1. RhAu5Zn8 (I-4): r²SCAN width of the hyperbolic frequency range 0.00 eV, average interband ε₂ between 800 and 2500 nm 59
2. Ba3OS2 (P-3m1, #164): GGA-PBEsol lowest zone-center optical phonon frequency (negative if imaginary) 53.83 cm-1, mean clamped-ion dielectric constant 4.984, directionally averaged long-wavelength refractive index 2.232, signed birefringence (nε − nω) 0.014
3. Mn3(PO4)2 (P21/c): r²SCAN+U C44 48.5 GPa, C55 36.9 GPa, C66 29.8 GPa, C15 -22.1 GPa, C25 -14.6 GPa, C35 -18.2 GPa
4. RbLaSiSe4 (P21/m, #11): r²SCAN+rVV10 convex hull distance ΔE_hull 0.0 meV/atom, cohesive energy Ec 4.47 eV atom⁻¹, density ρ 4.55 g cm⁻³